Zr2Nb2CN in P2/m, no. 10 was studied in hybrid DFT (HSE06), where its unit cell volume equals 89.68 Å³ and its number of atoms in the cell equals 6.

CsPN2 in Fd-3m, no. 227 was studied in N12-SX, where its unit cell volume equals 435.6 Å³, its number of atoms in the cell equals 32 and its volume per atom equals 13.61 Å³.

Within r2SCAN+rVV10, GeSi2N4 in P-3m1, no. 164 is found to have a unit cell volume (7 atoms) of 69.65 Å³.

Within r2SCAN+rVV10, TlAcOBr2 in P4/nmm, no. 129 is found to have a unit cell volume of 312.6 Å³ and a number of formula units Z of 2.